{"formula": "IrCoGa₂(110) surface", "sg": "P4/mmm", "case": "slab thickness = 4.2 Å", "xc": "PBEsol+DMFT", "electronic heat capacity coefficient γ [mJ/(mol K²)]": 47.20}
{"formula": "Fe2VSn", "sg": "Fm-3m", "xc": "r2SCAN", "energy above hull [meV/atom]": 142, "cohesive energy [eV/atom]": 4.27, "states at Fermi level [per eV per atom]": 0.48, "unenhanced Sommerfeld coefficient [mJ/(mol K²)]": 4.52, "density [g/cm³]": 8.49, "formation energy with spin-orbit coupling [eV/atom]": 0.044}
{"formula": "Mg₃Co₂Ga₃", "sg": "Pnma", "xc": "r2SCAN", "energy above hull [meV/atom]": 63, "cohesive energy [eV/atom]": 3.02, "states at Fermi level [per eV per atom]": 0.39, "unenhanced Sommerfeld coefficient [mJ/(mol K²)]": 7.28, "density [g/cm³]": 5.01}
{"formula": "Y6GaAs2", "sg": "P-62m", "xc": "r²SCAN+rVV10", "energy above hull [meV/atom]": 69, "cohesive energy [eV/atom]": 4.84, "states at Fermi level [per eV per atom]": 0.59, "unenhanced Sommerfeld coefficient [mJ/(mol K²)]": 12.60, "density [g/cm³]": 5.49}
{"formula": "LaPt₂Au₄", "sg": "I4/mmm", "xc": "r2SCAN", "energy above hull [meV/atom]": 96, "cohesive energy [eV/atom]": 4.65, "states at Fermi level [per eV per atom]": 0.38, "unenhanced Sommerfeld coefficient [mJ/(mol K²)]": 6.23, "density [g/cm³]": 16.31, "formation energy with spin-orbit coupling [eV/atom]": -0.507}
{"formula": "amorphous Si70Sr30 oxynitride with 67% N", "xc": "r²SCAN+rVV10", "remark": "a learned potential made the glass", "vibrational entropy at 300 K [k_B per atom]": 1.88, "zero-point energy [meV/atom]": 93.8}
{"formula": "Y₂Ni₃Si₅", "sg": "Ibam", "xc": "r²SCAN, harmonic", "vibrational entropy at 298 K by r2SCAN [J/(mol K)]": 246, "highest phonon at Γ without the LO shift by r2SCAN [cm⁻¹]": 415, "most imaginary phonon (negative, or 0 if there is none) by r2SCAN [cm⁻¹]": 0, "lowest optical phonon at Γ (negative if imaginary) by r2SCAN [cm⁻¹]": 108, "mean phonon frequency by r2SCAN [cm⁻¹]": 245, "zero-point energy by r2SCAN [meV per atom]": 45.6}
{"formula": "Cu₄NiGe₂S₇", "sg": "C2", "lab value": "density 4.44 g/cm³ (monoclinic, calculated from X-ray cell)", "xc": "r2SCAN", "energy above hull [meV/atom]": 9, "cohesive energy [eV/atom]": 3.90, "states at Fermi level [per eV per atom]": 0.05, "unenhanced Sommerfeld coefficient [mJ/(mol K²)]": 1.5, "density [g/cm³]": 4.49}
{"formula": "FeZn4", "sg": "I4/m", "xc": "r2SCAN", "energy above hull [meV/atom]": 52, "cohesive energy [eV/atom]": 2.08, "states at Fermi level [per eV per atom]": 0.38, "unenhanced Sommerfeld coefficient [mJ/(mol K²)]": 4.45, "density [g/cm³]": 7.87}
{"formula": "cobalt arsenide sulfide (CoAsS)", "sg": "Pmn2₁", "xc": "r2SCAN", "vibrational entropy (50 K) [J/(mol K)]": 2.1, "vibrational entropy (100 K) [J/(mol K)]": 12.6, "vibrational entropy (200 K) [J/(mol K)]": 41.7, "vibrational entropy (298 K) [J/(mol K)]": 66.0, "vibrational entropy (600 K) [J/(mol K)]": 114.3, "vibrational entropy (1000 K) [J/(mol K)]": 151.5}
{"formula": "Mn4ZnC2As", "sg": "P-6m2", "xc": "r2SCAN", "energy above hull [meV/atom]": 148, "cohesive energy [eV/atom]": 4.11, "states at Fermi level [per eV per atom]": 0.27, "unenhanced Sommerfeld coefficient [mJ/(mol K²)]": 5.04, "density [g/cm³]": 7.02}
{"formula": "CaY3Au4", "sg": "R-3m", "xc": "r2SCAN", "energy above hull [meV/atom]": 35, "cohesive energy [eV/atom]": 4.41, "states at Fermi level [per eV per atom]": 0.53, "unenhanced Sommerfeld coefficient [mJ/(mol K²)]": 10.00, "density [g/cm³]": 9.84, "formation energy with spin-orbit coupling [eV/atom]": -0.921}
{"formula": "HfMoTa₂O₈", "sg": "P2/m", "case": "(2,2) superlattice", "xc": "PBEsol+DMFT", "electronic heat capacity coefficient γ [mJ/(mol K²)]": 8.05}
{"formula": "lanthanum silver oxysulfide (LaAgOS)", "sg": "P4/nmm", "case": "element: Ag", "xc": "r²SCAN, harmonic, at constant volume", "harmonic heat capacity at 298 K by r2SCAN [J/(mol K)]": 90.8}
{"formula": "ordered InP₀.₅As₀.₂₅Sb₀.₂₅", "sg": "P-42m", "xc": "r2SCAN", "lowest optical phonon at the zone centre (negative if imaginary) [cm⁻¹]": 53.04, "mean linear thermal expansion coefficient at 300 K [10⁻⁶/K]": 4.897, "mean Grüneisen parameter at 300 K": 0.628, "heat capacity at constant pressure at 300 K [J/(mol K)]": 46.86, "entropy at 298.15 K [J/(mol K)]": 73.52}
{"formula": "CsInSi7Te12", "sg": "P1", "xc": "r²SCAN, harmonic", "ratio of the lowest phonon gap's upper edge to its lower (1 if there is no gap) by r2SCAN": 1.14, "zero-point energy by r2SCAN [meV per atom]": 31.5, "vibrational entropy at 298 K by r2SCAN [J/(mol K)]": 886}